## YPdZn₂Al [Imm2]
r²SCAN results
average DOS within approximately ±0.2 eV of the Fermi level: 0.484 states/eV per atom
G_Hill: 25.19 GPa
aggregate Young's modulus Y (VRH): 69.47 GPa
polycrystalline Poisson's ratio ν (Hill average): 0.379
polycrystalline P-wave velocity: 4.477 km s⁻¹
shear sound speed (polycrystalline): 1.976 km s⁻¹

## Al2O3 [Pna21], N on O's site, site 4a at 0.02 0.82 0.13
r2SCAN with HSE06 band edges results
remark: further charges may be stable
number of unpaired spins in charge state 0: 1
number of unpaired spins in charge state -1: 0.00

## TbCuSb2 [P4/nmm]
r²SCAN results
Sb 5p orbital occupancy per atom: 3.6
E_F-referenced center of mass of the occupied Sb 5p partial DOS: -3.23 eV

## CsBaH3 [Pnma]
r²SCAN results
ρ: 3.32 g/cm³
E_compound − E_competing phases: 75 meV per atom
crystal binding energy relative to isolated atoms: 2.36 eV per atom

## BiMnSbO₆ [P-31c]
r2SCAN+U results
B_0: 155 GPa

## Li₂La₃CmSb₂O₁₂ [P1]
r²SCAN results
energy above the convex hull: 3 meV per atom
crystal binding energy relative to isolated atoms: 5.73 eV per atom
ρ: 7.23 g/cm³
total magnetic moment: 7 μB per formula unit
DFT+SOC formation energy: -2.824 eV per atom

## H6O2ICl [R3m]
HSE06+BSE results
binding energy of the lowest zero-momentum exciton: 0.737 eV
spectral position of the lowest-energy bright exciton: 4.918 eV
real part of the complex refractive index at 589 nm with excitonic effects: 1.789

## Na₃AsO₃S [R3c]
r²SCAN results
electron band mass: 0.44 m0